LiTaS3 (#12); DFT (r2SCAN); calculated band gap: 1.31 eV
LaSiAl3 (#107); PBEsol+D3(BJ); calculated band gap: 0.00 eV